Within DFT (PBEsol), zinc-blende ZnSe (space group F-43m) is found to have a conventional cell volume of 179.5 Å³ and a number of formula units Z of 4.